Compound	Symmetry	Theory	Result
Al2HfSc3C2	P3m1	mBEEF	volume of the conventional unit cell 138.6 Å³; number of formula units Z 1; volume per atom 17.33 Å³
CdK4Rb2P2Te	P4/mmm	DFT (r2SCAN)	volume of the conventional unit cell 379.9 Å³; number of formula units Z 1
Tc2LaKO6	R32	DFT (r2SCAN)	volume of the conventional unit cell (hexagonal axes) 369.6 Å³; number of formula units Z 3
PtPbPO6	P312	hybrid DFT (HSE06)	volume of the conventional unit cell (9 atoms) 104.4 Å³
RhMg2	I4/mmm	r2SCAN+rVV10	volume of the conventional unit cell (6 atoms) 100.1 Å³; volume per atom 16.69 Å³
Ti3Pt3Ge2Pb	I-4m2	DFT (PBEsol)	volume of the conventional unit cell (Z = 2) 329.5 Å³
ordered KAu4Sn0.5Ge1.5	Fmm2	DFT (PBE)	volume of the conventional unit cell 1297 Å³; number of atoms in the cell 56
Fe7SrO12	Im-3	MACE-MPA-0 (machine-learned potential)	volume of the conventional unit cell 435.5 Å³; number of formula units Z 2
BiSbTe3	P2_1/m	hybrid DFT (HSE06)	volume of the conventional unit cell (Z = 2) 365.7 Å³
Sr8PtAu2N	P2/m	DFT (r2SCAN)	volume of the conventional unit cell (Z = 1) 435.5 Å³; volume per atom 36.29 Å³
AlBiO3	R3m	DFT (PBE)	volume of the conventional unit cell (hexagonal axes) 174.6 Å³; number of formula units Z 3
InCu4Mn	P6_3mc	DFT (PBE)	volume of the conventional unit cell 170.6 Å³; number of formula units Z 2
ordered Cd0.6Zn0.2Hg0.2Se0.8Te0.2	Cm	DFT (r2SCAN)	volume of the conventional unit cell 577.0 Å³; number of atoms in the cell 20; volume per atom 28.85 Å³
NiK3Cl6	P4/mnc	r2SCAN+U+rVV10	volume of the conventional unit cell (20 atoms) 533.8 Å³; volume per atom 26.69 Å³
NaAsSe3	P2_1	r2SCAN+rVV10	volume of the conventional unit cell 269.1 Å³; number of atoms in the cell 10
SnPdTi6	P3	DFT (r2SCAN)	volume of the conventional unit cell 405.7 Å³; number of formula units Z 3; volume per atom 16.91 Å³
OsGe	P2_13	PET-MAD-S 1.6 (machine-learned potential)	volume of the conventional unit cell 118.6 Å³; number of formula units Z 4; volume per atom 14.82 Å³
NbWSi4	P4/nmm	r2SCAN-L	volume of the conventional unit cell 168.9 Å³; number of formula units Z 2
FeGa4	P4/mmm	DFT (PBEsol)	volume of the conventional unit cell 82.01 Å³; number of formula units Z 1; volume per atom 16.40 Å³
cubic ZnSe	-	DFT (PBE)	volume of the conventional unit cell (8 atoms) 194.5 Å³
thortveitite (Sc2Si2O7)	-	hybrid DFT (HSE06)	volume of the conventional unit cell (22 atoms) 253.7 Å³
BeIr5Mg2B2	P4/mbm	DFT (r2SCAN)	volume of the conventional unit cell 244.2 Å³; number of formula units Z 2
Sc3Te2Se	P-3m1	MACE-MPA-0 (machine-learned potential)	volume of the conventional unit cell (6 atoms) 143.1 Å³
La8GeP5	I-4	r2SCAN+rVV10	volume of the conventional unit cell (28 atoms) 739.8 Å³